tetragonal AlCuSi2As4 (space group I-4, tetragonal); r²SCAN; calculated band gap 1.04 eV
Re (0001)–1L-GaTe interface; r2SCAN+rVV10; unrelaxed work of separation 1.153 J/m²; spacing 2.592 Å; work function of the contact 5.160 eV; change of vacuum level on adding the sheet -1.106 eV
monoclinic Au2Pd3Y2 (space group C2/m, monoclinic); r²SCAN; absorption of a small sphere in water (400 to 700 nm) 17 μm²/μm³; absorption of a small sphere in water (700 to 1350 nm) 6.7 μm²/μm³
γ′-Ni3Al (space group Pm-3m), Ge substituting for Al, 25% Ge; HSE06; density of states within about 0.4 eV of the Fermi level 0.233 states/eV per atom; spin polarisation near the Fermi level 17.24 %; net spin moment of the cell 5.396 μB; largest spin moment on one atom 0.562 μB